Computed values

Within r²SCAN+U, Sr$_{2}$MnB$_{2}$O$_{6}$ [C2/m] is found to have a phonon entropy S$_{ph}$(50 K) of 13 J/(mol K), a phonon entropy S$_{ph}$(100 K) of 56 J/(mol K), a phonon entropy S$_{ph}$(200 K) of 143 J/(mol K), a phonon entropy S$_{ph}$(298 K) of 212 J/(mol K), a phonon entropy S$_{ph}$(600 K) of 363 J/(mol K) and a phonon entropy S$_{ph}$(1000 K) of 492 J/(mol K).